Q: What does DFT (r2SCAN) give for Ta2HfSiC4 (space group R3m) (remark: doubtful: the average over energy may be far from the value at the Fermi level itself, and can even change the other way)?
A: The DOS within ~0.2 eV of EF is 0.168 states/eV per atom.

Task: estimate the HISS result for CoFe (space group Pnma).
Answer: DOS within ~0.2 eV of EF 0.250 states/eV per atom, spin polarization P close to the Fermi level -10.12 % and largest single-site spin moment (m_max) 3.258 μ_B
Experiment gives CoFe (Pm-3m) an ordered moment of 2.9 μB (for Fe, ordered alloy, neutron diffraction and magnetometer).

Task: estimate the BEEF-vdW result for the (001) surface of HfMoGe (space group Pnma) (16.5 Å film).
Answer: DOS within ~0.2 eV of EF 0.528 states/eV per atom

Task: estimate the MS1 result for ε1-Cu3Ge (+1% biaxial strain in the (010) plane).
Answer: DOS within ~0.2 eV of EF 0.274 states/eV per atom

Task: estimate the hybrid DFT (HSE06) result for CuFeHf2 (space group P4/mmm).
Answer: DOS within ~0.2 eV of EF 0.482 states/eV per atom, ⟨vF⟩ 4.090 10⁵ m/s, VRH shear modulus G 81.03 GPa, isotropic Young's modulus in the Voigt–Reuss–Hill (VRH) scheme 206.6 GPa, C11 269.2 GPa and C12 79.99 GPa

Q: What does r²SCAN+rVV10 give for W3Cr3Ge2 (space group R32) (on the lattice of V3Cr3Ge2)?
A: The DOS within ~0.2 eV of EF is 0.525 states/eV per atom.

Task: estimate the MS-PBEl result for Al3Cu2PtCo2 (space group Pmm2).
Answer: DOS within ~0.2 eV of EF 0.395 states/eV per atom

Q: What does DFT-PBEsol give for Sn2AuSb (space group R-3m) (+3% biaxial strain in the (0001) plane, other dimensions held)?
A: The DOS within ~0.2 eV of EF is 0.498 states/eV per atom, the ⟨vF⟩ is 8.858 10⁵ m/s, the E_strain is 18.57 meV per atom and the average in-plane stress (tensile positive) is 3.670 GPa.

Task: estimate the DFT-PBEsol result for the (10-11) surface of Ta6V7 (space group R-3m) (12.8 Å film).
Answer: DOS within ~0.2 eV of EF 1.166 states/eV per atom

Task: estimate the DFT (r2SCAN) result for La4NiPt3Sn2 (space group Cm).
Answer: DOS within ~0.2 eV of EF 0.659 states/eV per atom

Task: estimate the DFT-PBEsol result for AuVS2 (space group R-3m) (at 10 GPa).
Answer: DOS within ~0.2 eV of EF 0.379 states/eV per atom and ⟨vF⟩ 4.040 10⁵ m/s

Task: estimate the DFT (r2SCAN) result for HgCu2GeTe2SSe (space group Cm) (+1.2% uniaxial strain along [001]).
Answer: DOS within ~0.2 eV of EF 0.066 states/eV per atom, E_strain 0.740 meV per atom and σ_uniaxial (tensile > 0) 0.793 GPa

Task: estimate the DFT-PBEsol result for YbPt (space group Pm-3m) (+1.2% biaxial strain in the (111) plane).
Answer: DOS within ~0.2 eV of EF 0.235 states/eV per atom, ⟨vF⟩ 2.948 10⁵ m/s, E_strain 3.073 meV per atom and average in-plane stress (tensile positive) 2.143 GPa

Q: What does r²SCAN+D3(BJ) give for a 2D sheet of PtTaTe5 (space group Cmcm) (2 layers)?
A: The DOS within ~0.2 eV of EF is 0.237 states/eV per atom.

Q: What does DFT (r2SCAN) give for MnV4 (space group I4/m)?
A: The DOS within ~0.2 eV of EF is 1.046 states/eV per atom.

Task: estimate the DFT-PBEsol result for Zn5Pd6Mg (010) (space group Cmmm) (12.3 Å film).
Answer: DOS within ~0.2 eV of EF 0.395 states/eV per atom

Q: What does PBEsol+SOC give for TiRu6Rh (space group Fm-3m)?
A: The DOS within ~0.2 eV of EF is 1.001 states/eV per atom.

Q: What does DFT-PBEsol give for Pd13Rh2 (001) (space group P-1) (7.6 Å film)?
A: The DOS within ~0.2 eV of EF is 1.894 states/eV per atom, the spin polarization P close to the Fermi level is -9.79 % and the largest single-site spin moment (m_max) is 0.914 μ_B.

Q: What does DFT-PBEsol give for Au4Ge (space group I-42m) (on the lattice of Au4Si)?
A: The DOS within ~0.2 eV of EF is 0.128 states/eV per atom.

Q: What does BLYP give for Si3CGe2 (space group I-4m2) (-2.4% uniaxial strain along [110])?
A: The DOS within ~0.2 eV of EF is 0.054 states/eV per atom, the E_strain is 4.382 meV per atom and the σ_uniaxial (tensile > 0) is -3.109 GPa.

Q: What does DFT (r2SCAN) give for InZnAgLa (space group F-43m)?
A: The DOS within ~0.2 eV of EF is 0.385 states/eV per atom and the ⟨vF⟩ is 7.987 10⁵ m/s.

Q: What does DFT (LDA) give for Ti3NbC2N2 (space group Pmm2)?
A: The DOS within ~0.2 eV of EF is 0.783 states/eV per atom, the spin polarization P close to the Fermi level is 1.81 % and the largest single-site spin moment (m_max) is 0.056 μ_B.

Q: What does TASK give for Bi2GaHf6 (10-10) (space group P-62m) (19.7 Å film)?
A: The DOS within ~0.2 eV of EF is 0.552 states/eV per atom.

Task: estimate the r²SCAN+SOC result for the (11-20) surface of CaLa2P (space group R-3m) (6.0 Å film).
Answer: DOS within ~0.2 eV of EF 1.451 states/eV per atom